When Y2Au2SO3 (space group Pm, #6) is calculated with SevenNet-0 (machine-learned potential) (remark: doubtful: it relaxed to a cell whose proportions differ from the given one's by over 8%), the volume of the unit cell (8 atoms) is 153.5 Å³.
When WRuCoCu (space group Pmmm, #47) is calculated with r²SCAN, the volume of the unit cell (Z = 1) is 50.71 Å³.
We ran PET-MAD-S 1.6 (machine-learned potential) on AlB2-type TiB2 and found that its volume of the unit cell (3 atoms) is 25.61 Å³ and its volume per atom is 8.538 Å³.
When AlSiTe (space group R-3m, #166) is calculated with r²SCAN+rVV10, the volume of the unit cell (hexagonal axes, 18 atoms) is 488.2 Å³.
When PtPdSi2 (space group Fm-3m, #225) is calculated with TM, the volume of the unit cell is 221.7 Å³ and the number of atoms in the cell is 16.
When Au3Al4 (space group I4/mmm, #139) is calculated with r²SCAN, the volume of the unit cell is 242.8 Å³ and the number of formula units Z is 2.
When CdPtSi (space group Pnma, #62) is calculated with r²SCAN, the volume of the unit cell is 202.7 Å³ and the number of atoms in the cell is 12.
We ran r²SCAN on Hf3Fe2Ni (space group P4/mmm, #123) and found that its volume of the unit cell is 92.50 Å³ and its number of formula units Z is 1.